We ran DFT (r2SCAN) on ScAuSi [P-62m] and found that its spectral reflectance R(λ) at 450 nm is 46 %, its spectral reflectance R(λ) at 550 nm is 49 %, its spectral reflectance R(λ) at 633 nm is 48 % and its spectral reflectance R(λ) at 650 nm is 48 %.
When RhMoSi [Pnma, No. 62] is calculated with DFT (r2SCAN), the incompressibility is 249 GPa.
We ran DFT (r2SCAN) on MgZrCuZn [F-43m] and found that its CIELAB lightness L* is 76, its CIELAB a* is 4, its CIELAB yellow-blue coordinate b* is -3 and its C* is 5.
When a film of Hf5Al3N (10-10) (P6_3/mcm) on potassium telluride (110) (Fm-3m) is calculated with r2SCAN+rVV10, the shortest interatomic distance across the interface is 2.88 Å and the interfacial dipole energy is 2.87 eV.
When I4/mmm Sr2TiO4(001) on Fm-3m PbSe(100) is calculated with r2SCAN+rVV10, the ideal work of separation (W_sep) is 0.566 J/m², the shortest interatomic distance across the interface is 2.26 Å and the interfacial dipole energy is -1.28 eV.
When Y2S [P4/nmm, No. 129] is calculated with r2SCAN+rVV10, the EFG V_zz (S) is -1.24 ×10²¹ V/m², the η of the EFG at S is 0.00, the S quadrupolar coupling constant C_Q (absolute value) is 2.08 MHz and the highest nuclear quadrupole resonance frequency of sulfur is 1.04 MHz.
When Ba3Te2S [P-3m1, No. 164] is calculated with r2SCAN+rVV10 and r2SCAN, the electron polaron coupling constant α is 1.84, the electron polaron binding energy is 41 meV, the electron polaron effective mass is 0.59 m_e, the hole polaron coupling constant (Froehlich alpha) is 2.24, the polaronic binding energy of a hole is 51 meV and the hole polaron effective mass is 1.1 m_e.
We ran DFT (r2SCAN) on Ca(Hf)-Si(Hf) in baddeleyite-type hafnia and found that its metastable (-2/-1) thermodynamic transition level above the valence band edge is 0.71 eV.
We ran r2SCAN + SOC on conduction-band electrons in MgBa2P2 [Cmc2_1, No. 36] and found that its Seebeck coefficient S at T = 900 K and doping concentration 1e+18 cm⁻³ is -583 μV K⁻¹, its Seebeck coefficient S at T = 900 K and doping concentration 1e+19 cm⁻³ is -388 μV K⁻¹, its Seebeck coefficient S at T = 900 K and doping concentration 1e+20 cm⁻³ is -209 μV K⁻¹ and its Seebeck coefficient S at T = 900 K and doping concentration 1e+21 cm⁻³ is -100 μV K⁻¹.
We ran DFT (r2SCAN) on TaSbO4 [P-1, No. 2] and found that its heat of formation is -2.38 eV atom⁻¹.
When ZnGeAsP [I2_12_12_1, No. 24] is calculated with r2SCAN + SOC (remark: The undoped crystal's own electrons and holes change the coefficient by 10 μV/K or more up to 10¹⁸ per cm³ at 900 K, and the second set's often at heavier doping and lower temperature too. Those values hang on the gap, and on giving electrons and holes the same relaxation time. r2SCAN usually makes a gap too narrow. HSE06 gives these bands a gap of 1.60 eV), the undoped Seebeck coefficient α at 600 K (scattering rate ∝ DOS) is -234 μV K⁻¹ and the undoped Seebeck coefficient α at 900 K (scattering rate ∝ DOS) is -85 μV K⁻¹.
When Ga9Co3Nd2 [Cmcm, No. 63] is calculated with DFT (r2SCAN), the heat of formation is -0.43 eV atom⁻¹.
We ran DFT (PBEsol) on Ca4AgZn [P4/mmm] and found that its minimum optical phonon frequency ω_min at the Γ point (imaginary modes negative) is 47.89 cm⁻¹, its phonon-limited in-plane resistivity ρ_ab at 300 K is 20.25 micro-ohm cm, its ρ_ph(300 K) along c is 16.04 micro-ohm cm, its dimensionless electron–phonon coupling λ_el-ph is 0.274 and its electron mean free path (EMFP) at 300 K is 8.910 nm.
We ran r2SCAN+rVV10 on DyTlSe2 [R-3m, No. 166] and found that its one-dimensional rms displacement of Tl atoms at 298 K is 0.148 Å, its one-dimensional rms displacement of Dy atoms at 298 K is 0.093 Å and its one-dimensional rms displacement of Se atoms at 298 K is 0.097 Å.
We ran DD-RSH-CAM with spin-orbit coupling on ferroelectric LiTaO3 [R3c] and found that its offset of the lowest direct gap above the band gap calculated with DD-RSH-CAM is 0.02 eV.
We ran DFT (r2SCAN) on Ni3Bi2 [Ibam] and found that its CIELAB lightness L* is 75, its CIELAB a* is 2, its CIELAB yellow-blue coordinate b* is 4 and its C* is 5.